Computed values

[spin-polarised G0W0@HSE06 (with PBE+U's spin-orbit coupling added)] AgMnF₃ in R3̄c, start: HSE06: SOC-corrected G₀W₀ bandgap (HSE06 starting point) = 4.75 eV, CBM spin splitting (G0W0+SOC, HSE06 starting point) = 0.00 eV